First-principles data

| formula | space group | functional | result |
|---|---|---|---|
| Hf6CN5 | #12 | r2SCAN | Drude plasma frequency 6.37 eV; vF,rms 8.51 ×10⁵ m/s; ρ0 × λ 10.9 ×10⁻¹⁶ Ω m²; smallest intraband plasma frequency 5.77 eV; largest principal plasma frequency 6.80 eV; ρ0λ along the best axis 9.79 ×10⁻¹⁶ Ω m² |
| a-Si-Al-Y-O-N (cation ratio Si:Al:Y = 60:32:8, N/(N+O) = 0.1) | - | a learned potential | density (d) 2.733 g/cm3; number density of atoms 74.828 atoms/nm³; average coordination number of the cations 4.267 |
| InCo2Zr2 | #127 | r2SCAN | Vzz at the Zr nucleus 7.93 ×10²¹ V/m²; EFG asymmetry (Zr) 0.32; abs(CQ) for Zr 33.7 MHz; highest nuclear quadrupole resonance frequency of zirconium 9.93 MHz; Vzz at the Co nucleus -4.29 ×10²¹ V/m²; EFG asymmetry (Co) 0.06 |
| Ga2RhCa | #63 | r2SCAN | N_3d(EF) of Ca in states/(eV·Ca atom) 0.30; N_4d(EF) of Rh in states/(eV·Rh atom) 0.48; N_4s(EF) of Ga in states/(eV·Ga atom) 0.051; N_4p(EF) of Ga in states/(eV·Ga atom) 0.45 |